DFT results

With r2SCANh, we obtain for ordered Hf0.5Ti0.5O2 (space group P2/c) a volume of the conventional unit cell of 131.8 Å³ and a number of atoms in the cell of 12.